Simulation summary

When F<sub>Sb</sub> in tetragonal SrMgSbF (P4/nmm) is calculated with r2SCAN with HSE06 band edges, the emission width at 300 K (hole capture at charge 0) is 0.38 eV.

We ran M05-2X on monoclinic SnPb<sub>2</sub>SiO<sub>8</sub> (C2/m) (with the lattice vectors of SnGe<sub>2</sub>SiO<sub>8</sub>) and found that its calculated smallest direct gap is 7.667 eV.

When V<sub>Bi</sub> in orthorhombic BiInS<sub>3</sub> (Pnma) (growth conditions most conducive to defect formation) is calculated with r2SCAN+rVV10 with HSE06 band edges (remark: further charges may be stable), the formation energy with Fermi level at valence band top (charge -3) is 5.56 eV.

When a PtCoO<sub>2</sub>(01-12) (R-3m)/HfO<sub>2</sub>(11-1) (P2<sub>1</sub>/c) junction is calculated with r2SCAN+rVV10, the shortest distance across is 1.87 Å and the interface dipole is 0.17 eV.

When Pb4SeCl6 (Cm) is calculated with r2SCAN+rVV10, the energy above hull is 28 meV/atom, the cohesive energy is 3.38 eV/atom, the density is 6.34 g/cm³ and the formation energy with spin-orbit coupling is -1.188 eV/atom.

When orthorhombic NaSrCa<sub>2</sub>Nb<sub>4</sub>O<sub>12</sub> (Pmmn) is calculated with r²SCAN, the volume is 12.4 Å³/atom.

When a hexagonal Y<sub>3</sub>Mg<sub>3</sub>Ir<sub>2</sub>Pt(11-20) slab (P-62m) (top layer 2 Mg, then Ir<sub>2</sub>Pt and, on the other side, top layer Mg, then 2 Y) is calculated with r²SCAN, the mean surface energy is 1.20 J/m² and the mean tensile surface stress averaged over directions is 1.9 N/m.

When tetragonal PdAgAu<sub>2</sub> (P4/mmm) is calculated with r²SCAN, the volume is 16.8 Å³/atom.

When tetragonal SrCo<sub>4</sub>Al<sub>2</sub>Ge<sub>2</sub> (P4/mmm) is calculated with r²SCAN, the largest atomic moment is 0.83 μB, the magnetisation is 0.00 T, the size of the spin polarisation at Fermi level is 0.00 % and the lead of parallel spins over the best other order is -9.6 meV per magnetic atom.

When S<sub>Zn</sub> in monoclinic CdZn<sub>2</sub>S<sub>3</sub> (Cc) (at (0.0, 0.25, 0.5) on Wyckoff site 4a, growth optimized to form this defect) is calculated with r2SCAN with HSE06 band edges, the formation energy with Fermi level at valence band top (charge +2) is 1.25 eV, the formation energy with Fermi level at valence band top (charge +1) is 1.50 eV, the formation energy with Fermi level at valence band top (charge 0) is 2.31 eV, the formation energy with Fermi level at valence band top (charge -1) is 4.12 eV and the formation energy with Fermi level at valence band top (charge -2) is 6.06 eV.

We ran r2SCAN + SOC on FeCo6 (R-3) and found that its orbital moments (spins along c, Co) is 0.066 μB and its orbital moments (spins along a, Co) is 0.066 μB.

We ran GGA-PBEsol on tetragonal Cr<sub>2</sub>Nb<sub>11</sub>O<sub>8</sub> (I4/mmm) and found that its volume is 13.2 Å³/atom.

We ran r²SCAN on MgPdAuZn (F-43m) and found that its shear modulus is 26.5 GPa, its Young's modulus is 74.1 GPa, its Poisson ratio is 0.40, its density is 10.5 g/cm³, its hydrostatic bulk modulus is 122 GPa and its universal anisotropy index is 13.

We ran r²SCAN on Na2TeF6 (P-31m) (P-31m order with 33% unlike pairs) and found that its volume is 12.5 Å³/atom.

When monoclinic C<sub>3</sub>H<sub>6</sub>Cl<sub>4</sub>CuN<sub>2</sub>O (P2<sub>1</sub>/c) is calculated with r2SCAN+rVV10, the electrons per atom (filled shells, Cu 3d) is 9.3, the band centre from the valence band top (filled shells, Cu 3d) is -2.17 eV, the electrons per atom (filled shells, C 2p) is 2.5, the band centre from the valence band top (filled shells, C 2p) is -5.80 eV, the electrons per atom (filled shells, O 2p) is 5.0 and the band centre from the valence band top (filled shells, O 2p) is -5.91 eV.

We ran MGGAC on SbSO (I4/mmm) (at 2 GPa) and found that its density of states within about 0.2 eV of the Fermi level is 0.059 states/eV per atom.